With r2SCAN, we obtain for BiAs2Te3I3 (P31m) a net magnetic moment of 0.00 μB per formula unit.

With r2SCAN, we obtain for Ni6Sn2Si (P-62m) a net magnetic moment of 0.00 μB per formula unit.

Calculations on Li7Be4Mo9Si14N36 (Cm) with r2SCAN+rVV10 yield a net magnetic moment of 0.00 μB per formula unit.

With PBE, we obtain for LiLuS2 (R-3m) a net magnetic moment of 0.00 μB per formula unit.

Calculations on CeZn (Pm-3m) with r2SCAN yield a net magnetic moment of 0.00 μB per formula unit.

With PBE, we obtain for V3MnP3 (C2/m) a net magnetic moment of 0.00 μB per formula unit.

Calculations on Zn3WN4 (I-42m) with r2SCAN yield a net magnetic moment of 0.00 μB per formula unit.

Calculations on RbAlP2O6F2 (P-3m1) with r2SCAN yield a net magnetic moment of 0.00 μB per formula unit.

Calculations on RhCu2 (Fd-3m) with r2SCAN (remark: another spin order may be lower) yield a net magnetic moment of 0.66 μB per formula unit.

With r2SCAN, we obtain for MgZr3Nb6 (P4mm) a net magnetic moment of 0.00 μB per formula unit.

With r2SCAN+rVV10, we obtain for NaCdCl3 (Pnma) a net magnetic moment of 0.00 μB per formula unit.

With r2SCAN, we obtain for Mo2Fe (I4/mcm) a net magnetic moment of 0.00 μB per formula unit.

Calculations on C10N2SeF6 (P21) with r2SCAN+rVV10 yield a net magnetic moment of 0.00 μB per formula unit.

With LDA, we obtain for NiCr2S4 (Fd-3m) a net magnetic moment of 4.10 μB per formula unit.

With r2SCAN+rVV10, we obtain for CoInIrS4 (P4122) a net magnetic moment of 0.00 μB per formula unit.

Calculations on CsLiPt (P63/mmc) with r2SCAN+rVV10 yield a net magnetic moment of 0.00 μB per formula unit.

Calculations on Rb2TlCdGaSe4 (P212121) with r2SCAN yield a net magnetic moment of 0.00 μB per formula unit.

Calculations on NaPSeS2 (P21) with r2SCAN yield a net magnetic moment of 0.00 μB per formula unit.

Calculations on SrCa3MnO5 (Cm) with r2SCAN+U (remark: the magnetic order is undecided) yield a net magnetic moment of 5.0 μB per formula unit.

Calculations on Ba2ScPaO6 (R-3) with r2SCAN+rVV10 yield a net magnetic moment of 0.00 μB per formula unit.

Calculations on In4TiVF2Cl8 (I4/mmm) with PBEsol (remark: another spin order may be lower) yield a net magnetic moment of 3.00 μB per formula unit.

Calculations on AgInF4 (P21/c) with r2SCAN yield a net magnetic moment of 0.00 μB per formula unit.

Calculations on B1 barium telluride with r2SCAN yield a net magnetic moment of 0.00 μB per formula unit.

Calculations on Cs2UO4 (I4/mmm) with HSE06 yield a net magnetic moment of 0.00 μB per formula unit.